Calculated properties

[r²SCAN] Nd₄Ge₃S₁₂ (R3c): electron mass (in the ab plane) = 4.7 m_e, electron mass (along c) = 2.0 m_e
[r²SCAN] Bi3NF6 (Pbcm): electron mass (along a) = 0.54 m_e, electron mass (along b) = 0.59 m_e, electron mass (along c) = 3.8 m_e
[r2SCAN+rVV10] K₂PtICl₃ (Amm2): electron mass (along c) = 0.35 m_e, electron mass (along b) = 0.67 m_e, electron mass (along a) = 5.0 m_e
[r2SCAN+rVV10] Tl₃As₂Br₉ (Cm): electron mass (along b) = 0.29 m_e, electron mass (at 12° from the normal to the bc plane) = 0.37 m_e, electron mass (at 12° from c) = 0.48 m_e